| crystal | symmetry | method | result |
|---|---|---|---|
| Ba2NpS4 | Pbam, orthorhombic | r²SCAN+rVV10 | electron density of states mass 5.3 m_e; effective density of conduction states at 300 K 3e+20 per cm³; distance to the next conduction band of its spin 0.00 eV; distance to the conduction bottom of the other spin 0.93 eV; hole mass 7.6 m_e; hole density of states mass 8.9 m_e |
| KTlTiF6 | P312, trigonal | DFT (r2SCAN) | electron density of states mass 21 m_e; effective density of conduction states at 300 K 2.5e+21 per cm³; distance to the next conduction band 0.00 eV; hole mass 1.5 m_e; hole density of states mass 1.5 m_e; effective density of valence states at 300 K 4.4e+19 per cm³ |
| Er2Zn(SO4)2(TeO3)2 | P-1 | DFT (r2SCAN) | electron density of states mass 3.7 m_e; effective density of conduction states at 300 K 1.8e+20 per cm³; distance to the next conduction band 0.31 eV; hole mass 5.1 m_e; hole density of states mass 7.1 m_e; effective density of valence states at 300 K 4.7e+20 per cm³ |
| HgCdGeSe4 | I-4, tetragonal | r²SCAN+rVV10 | electron density of states mass 0.12 m_e; effective density of conduction states at 300 K 1.1e+18 per cm³; distance to the next conduction band 1.43 eV; hole mass 0.67 m_e; hole density of states mass 1.7 m_e; effective density of valence states at 300 K 5.6e+19 per cm³ |
| PH2F3 | Cmc2_1, orthorhombic | r²SCAN+rVV10 | electron density of states mass 2.8 m_e; effective density of conduction states at 300 K 1.2e+20 per cm³; distance to the next conduction band 0.25 eV; hole mass 2.9 m_e; hole density of states mass 2.8 m_e; effective density of valence states at 300 K 1.1e+20 per cm³ |
| Fr5KH6 | C2/m, monoclinic | r²SCAN+rVV10 | electron density of states mass 0.66 m_e; effective density of conduction states at 300 K 1.3e+19 per cm³; distance to the next conduction band 0.96 eV; hole mass 0.75 m_e; hole density of states mass 1.3 m_e; effective density of valence states at 300 K 3.6e+19 per cm³ |
| Cs2RhBr4F2 | I4/mmm | r²SCAN+rVV10 | electron density of states mass 3.5 m_e; effective density of conduction states at 300 K 1.6e+20 per cm³; distance to the next conduction band of its spin 1.23 eV; distance to the conduction bottom of the other spin 1.05 eV; hole mass 1.3 m_e; hole density of states mass 2.3 m_e |
| Ba4OCl6 | P63mc | r²SCAN+rVV10 | electron density of states mass 0.54 m_e; effective density of conduction states at 300 K 9.9e+18 per cm³; distance to the next conduction band 0.14 eV; hole mass 11 m_e; hole density of states mass 14 m_e; effective density of valence states at 300 K 1.3e+21 per cm³ |
| Dy5Ho3N8 | R-3m, rhombohedral | DFT (r2SCAN) | electron density of states mass 0.54 m_e; effective density of conduction states at 300 K 1e+19 per cm³; distance to the next conduction band 0.00 eV; hole mass 0.46 m_e; hole density of states mass 1.2 m_e; effective density of valence states at 300 K 3.2e+19 per cm³ |
| Tl3Fe2S4 | Pnma, orthorhombic | DFT (r2SCAN) | electron density of states mass 4.3 m_e; effective density of conduction states at 300 K 2.2e+20 per cm³; distance to the next conduction band of its spin 0.00 eV; hole mass 3.7 m_e; hole density of states mass 3.2 m_e; effective density of valence states at 300 K 1.4e+20 per cm³ |
| RbAgS | P6_3/mmc, hexagonal | r²SCAN+rVV10 | electron density of states mass 0.17 m_e; effective density of conduction states at 300 K 1.8e+18 per cm³; distance to the next conduction band 1.09 eV; hole mass 0.48 m_e; hole density of states mass 1.4 m_e; effective density of valence states at 300 K 4e+19 per cm³ |
| KNa2TiF6 | P1 | r²SCAN+U | electron density of states mass 42 m_e; effective density of conduction states at 300 K 6.7e+21 per cm³; distance to the next conduction band of its spin 0.00 eV; distance to the conduction bottom of the other spin 0.65 eV; hole density of states mass 25 m_e; effective density of valence states at 300 K 3.2e+21 per cm³ |